r2SCAN predicts that La3Pt4Ga4 (Immm) has a resistivity × MFP, worst axis of 25.1 ×10⁻¹⁶ Ω m².